compound & space group & case & functional & result \\
\hline
PbSr4O5 & C2/m & - & HSE06 hybrid DFT & computed smallest direct gap 3.935 eV \\
LiHS & Ama2 & - & DFT-LDA & computed smallest direct gap 3.036 eV \\
Al1 As3 Ga2 & P3m1, trigonal & under 2 GPa & HSE06 hybrid DFT & computed smallest direct gap 1.864 eV \\
ordered Ge$_{0.2}$Si$_{0.8}$C & Imm2, orthorhombic & in the SnSi$_{4}$C$_{5}$ lattice & GFN1-xTB (tight binding) & computed smallest direct gap 2.134 eV \\
cadmium aluminate (CdAl$_{2}$O$_{4}$) & Imma, orthorhombic & +1.5% biaxial strain parallel to (001) & HSE06 hybrid DFT & computed smallest direct gap 3.706 eV; direction-averaged hole mass m$_{h}$ (harmonic mean) 1.055 m_0; total energy per atom referenced to zero strain 3.894 meV/atom; average in-plane normal stress (+ tensile, − compressive) 3.854 GPa \\
ordered ZrS$_{1.5}$Se$_{0.5}$ & Pm, monoclinic & - & rVV10 & computed smallest direct gap 0.836 eV \\
ordered MgGe$_{0.5}$Si$_{0.5}$As$_{2}$ & I-4, tetragonal & - & CAM-B3LYP & computed smallest direct gap 4.403 eV; Hill shear modulus 37.12 GPa; Young's modulus (Voigt–Reuss–Hill average) 93.68 GPa; elastic stiffness constant C$_{11}$ 106.0 GPa; elastic stiffness constant C$_{12}$ 44.65 GPa; elastic stiffness constant C$_{13}$ 50.73 GPa \\
Bi2 S2 Te1 & C2/m, monoclinic & +0.75% uniaxial strain parallel to [100] & HSE06+D3(BJ) & computed smallest direct gap 1.730 eV; total energy per atom referenced to zero strain 0.310 meV/atom; uniaxial stress (tension positive) 0.483 GPa \\